Simulation summary

Bi2NbO7Ti in C2; r²SCAN (remark: the magnetic order is undecided); net magnetic moment 0.09 μB/atom
Er6Ni2Sn in Immm; r²SCAN; unscreened plasma energy of free electrons 1.63 eV; least unscreened plasma energy over polarisations 1.53 eV; lowest plasmon 13.52 eV; plasmonic quality −ε1/ε2 at 633 nm 0.12; sunlight absorbed by an opaque piece 44 %; daylight through a 10 nm film 28 %
AgGa4Zn in P2/c; r²SCAN; states at the Fermi level 0.32 per eV per atom
Al3BaFe in Pm-3m, Os_Fe center, site fraction 1/7; PBEsol; density of states within about 0.4 eV of the Fermi level 0.375 states/eV per atom
Bi5O12Rh2 in C2/m; r²SCAN (remark: metallic, and in good metals electrons carry most of the heat); bulk over shear modulus 2.65; longitudinal sound speed 4.83 km/s; transverse sound speed 2.42 km/s; mean sound speed 2.71 km/s; Debye temperature 334 K; minimum lattice thermal conductivity 0.92 W/(m K)
Al6CuGaLa2 in P4mm; r²SCAN; field gradient Vzz (Cu) 0.27 ×10²¹ V/m²; field gradient's asymmetry (Cu) 0.00; quadrupole coupling size (Cu) 1.42 MHz; highest NQR line (Cu) 0.709 MHz; field gradient Vzz (Ga) 0.52 ×10²¹ V/m²; field gradient's asymmetry (Ga) 0.00
O3P4S6 in P21/m; r2SCAN+rVV10; volume 21.0 Å³/atom
Cd2P3SbSn2 in C2, 600 K; r2SCAN+rVV10; median free path (heat carriers) 110 nm; median speed (heat carriers) 2.2 km/s; median lifetime (heat carriers) 43 ps